First-principles data

Crystal  Symmetry  Theory  Reflectance at 589 nm [%]  Refractive index at 589 nm  Extinction coefficient at 589 nm  Refractive index at 193 nm  Extinction coefficient at 193 nm
Pb2SnZnSe4  P4/mmm  GGA-PBEsol  58.94  4.887  3.599  1.090  1.614